Computed values

Rh3Bi2S2 (R-3m, #166)
functional: r²SCAN
E_hull: 56 meV atom⁻¹
atomization energy per atom: 4.21 eV/atom
D(E_F): 0.47 per eV per atom
bare electronic specific heat coefficient γ: 7.70 mJ/(mol K²)
density ρ: 9.72 g/cm^3
energy of formation including the spin-orbit interaction: -0.325 eV/atom

La2Al17 (R-3m, #166)
functional: r²SCAN
E_hull: 23 meV atom⁻¹
atomization energy per atom: 3.81 eV/atom
D(E_F): 0.49 per eV per atom
bare electronic specific heat coefficient γ: 21.8 mJ/(mol K²)
density ρ: 3.50 g/cm^3

Sr3Ag7In2 (R-3m, #166)
functional: r²SCAN
E_hull: 82 meV atom⁻¹
atomization energy per atom: 2.76 eV/atom
D(E_F): 0.52 per eV per atom
bare electronic specific heat coefficient γ: 14.8 mJ/(mol K²)
density ρ: 7.28 g/cm^3

LaMn6Al6 (Imm2)
functional: r²SCAN
E_hull: 53 meV atom⁻¹
atomization energy per atom: 3.73 eV/atom
D(E_F): 0.53 per eV per atom
bare electronic specific heat coefficient γ: 16.2 mJ/(mol K²)
density ρ: 4.93 g/cm^3

K2Ni2USe4 (P-1, #2)
functional: r²SCAN
E_hull: 43 meV atom⁻¹
atomization energy per atom: 4.08 eV/atom
D(E_F): 0.26 per eV per atom
bare electronic specific heat coefficient γ: 5.49 mJ/(mol K²)
density ρ: 5.62 g/cm^3
energy of formation including the spin-orbit interaction: -1.129 eV/atom

Ti4CuInC2 (P-6m2, #187)
functional: r²SCAN
E_hull: 90 meV atom⁻¹
atomization energy per atom: 5.65 eV/atom
D(E_F): 0.50 per eV per atom
bare electronic specific heat coefficient γ: 9.44 mJ/(mol K²)
density ρ: 5.85 g/cm^3

TaVW14 (Cmmm)
functional: r²SCAN
E_hull: 9 meV atom⁻¹
atomization energy per atom: 7.81 eV/atom
D(E_F): 0.36 per eV per atom
bare electronic specific heat coefficient γ: 13.4 mJ/(mol K²)
density ρ: 18.37 g/cm^3
energy of formation including the spin-orbit interaction: -0.046 eV/atom

CaRh3C (Pm-3m, #221)
functional: r²SCAN
E_hull: 0.0 meV atom⁻¹
atomization energy per atom: 5.49 eV/atom
D(E_F): 0.72 per eV per atom
bare electronic specific heat coefficient γ: 8.55 mJ/(mol K²)
density ρ: 8.49 g/cm^3

MnRhZn6 (Fm-3m, #225)
functional: r²SCAN
E_hull: 29 meV atom⁻¹
atomization energy per atom: 2.40 eV/atom
D(E_F): 0.43 per eV per atom
bare electronic specific heat coefficient γ: 8.08 mJ/(mol K²)
density ρ: 8.41 g/cm^3

Sr2CaGaO (P4/mmm)
functional: r²SCAN+rVV10
E_hull: 70 meV atom⁻¹
atomization energy per atom: 3.85 eV/atom
D(E_F): 0.32 per eV per atom
bare electronic specific heat coefficient γ: 3.75 mJ/(mol K²)
density ρ: 4.02 g/cm^3

Ti3V2Ga3 (P63/mcm)
functional: r²SCAN
E_hull: 0.0 meV atom⁻¹
atomization energy per atom: 4.44 eV/atom
D(E_F): 0.36 per eV per atom
bare electronic specific heat coefficient γ: 6.80 mJ/(mol K²)
density ρ: 6.10 g/cm^3

Y2N (P-3m1, #164)
functional: r²SCAN+rVV10
E_hull: 65 meV atom⁻¹
atomization energy per atom: 5.79 eV/atom
D(E_F): 0.42 per eV per atom
bare electronic specific heat coefficient γ: 2.97 mJ/(mol K²)
density ρ: 5.07 g/cm^3